Computed values

Calculations on In2Al5Ga3Sb10 (Pm) with DFT (PBEsol) yield a cell volume V of 602.0 Å³, a number of formula units Z of 1 and a volume per atom of 30.10 Å³. Calculations on Bi2PbTe4 (I-4m2) with GFN1-xTB (tight binding) yield a cell volume V of 452.7 Å³ and a number of formula units Z of 2. Calculations on Al2GaPd2 (C2/m) with HSE06 hybrid DFT yield a cell volume V (10 atoms) of 160.1 Å³. With r2SCAN+D3(BJ), we obtain for CuPt4Sn (C2/m) a cell volume V of 184.0 Å³ and a number of atoms in the cell of 12. Calculations on Lu3Co2Al3 (Cmcm) with r2SCAN meta-GGA yield a cell volume V (32 atoms) of 600.0 Å³. Calculations on 3R-niobium diselenide (R3m) with optB86b-vdW yield a cell volume V (hexagonal axes, Z = 3) of 196.7 Å³. Calculations on K5Bi4 (C2/m) with r2SCAN+rVV10 yield a cell volume V of 745.0 Å³ and a number of atoms in the cell of 18. With DFT (PBEsol), we obtain for MgPb3S4 (C2/m) a cell volume V of 379.2 Å³, a number of atoms in the cell of 16 and a volume per atom of 23.70 Å³. With r2SCAN+rVV10, we obtain for AlIn3S8Tl4 (Cc) a cell volume V of 1713 Å³ and a number of atoms in the cell of 64. With GFN1-xTB (tight binding), we obtain for Ge3Si2 (Cm) a cell volume V of 467.2 Å³ and a number of atoms in the cell of 20. With r2SCAN meta-GGA, we obtain for hexagonal palladium monotelluride a cell volume V of 86.92 Å³, a number of formula units Z of 2 and a volume per atom of 21.73 Å³. With r2SCAN meta-GGA, we obtain for Mg3RuPd2Ga3 (P-62m) a cell volume V of 144.8 Å³ and a number of atoms in the cell of 9. With DFT (PBEsol), we obtain for lithium arsenide (Li3As) (P6_3/mmc) a cell volume V (Z = 2) of 125.5 Å³. With HSE06 hybrid DFT, we obtain for Al4Cu3Ni (P4/mmm) a cell volume V of 102.5 Å³ and a number of formula units Z of 1. Calculations on N3NbTa2 (P-62m) with PET-OMat-S (machine-learned potential) yield a cell volume V of 66.05 Å³ and a number of atoms in the cell of 6. Calculations on CoOsO4 (C2/m) with HSE06 hybrid DFT yield a cell volume V of 252.7 Å³ and a number of formula units Z of 4. With DFT (PBEsol), we obtain for magnesium phosphide (Mg3P2) (P-3m1) a cell volume V of 96.13 Å³ and a number of formula units Z of 1. With PBE+D3(BJ), we obtain for BiO3Y (Pmm2) a cell volume V of 82.84 Å³, a number of atoms in the cell of 5 and a volume per atom of 16.57 Å³. Calculations on NaPt2Si2 (I4/mmm) with r2SCAN meta-GGA yield a cell volume V (10 atoms) of 167.8 Å³ and a volume per atom of 16.78 Å³. Calculations on Pt3Sr3Zn2 (Cmcm) with r2SCAN meta-GGA yield a cell volume V of 739.2 Å³ and a number of atoms in the cell of 32. Calculations on B4Co3Ni (Pm) with PET-OMat-S (machine-learned potential) yield a cell volume V (8 atoms) of 62.53 Å³ and a volume per atom of 7.816 Å³. Calculations on AsSSb2Te (C2/m) with rev-vdW-DF2 yield a cell volume V (20 atoms) of 548.9 Å³ and a volume per atom of 27.44 Å³. Calculations on Ag2F8Rh (C2/m) with r2SCAN meta-GGA (remark: doubtful: it relaxed to a cell whose proportions differ from the given one's by over 8%) yield a cell volume V (Z = 2) of 306.1 Å³. With r2SCAN meta-GGA, we obtain for AlInO3 (P6_3/mmc) a cell volume V (10 atoms) of 108.9 Å³. With HSE06 hybrid DFT, we obtain for Cd2HgS2Se (Imm2) a cell volume V (Z = 2) of 321.2 Å³. Calculations on boron phosphide (BP) (P6_3/mmc) with r2SCAN+rVV10 yield a cell volume V (4 atoms) of 64.79 Å³. With r2SCANh, we obtain for tetragonal perovskite potassium niobate a cell volume V of 64.35 Å³, a number of atoms in the cell of 5 and a volume per atom of 12.87 Å³. Calculations on GeSiO4 (P63mc) with rigid-ion Morse (force field) yield a cell volume V (12 atoms) of 226.3 Å³. With r2SCAN meta-GGA, we obtain for BaO5Zr2 (C2/m) a cell volume V (48 atoms) of 732.0 Å³. With vdW-DF-cx, we obtain for CsMgNdTe3 (Cmcm) a cell volume V (24 atoms) of 909.4 Å³ and a volume per atom of 37.89 Å³. Calculations on C15 ZrV2 (Fd-3m) with DFT (PBEsol) yield a cell volume V (Z = 8) of 382.1 Å³. With MEAM (force field), we obtain for Co2Fe3 (P4/mmm) a cell volume V of 116.7 Å³, a number of atoms in the cell of 10 and a volume per atom of 11.67 Å³.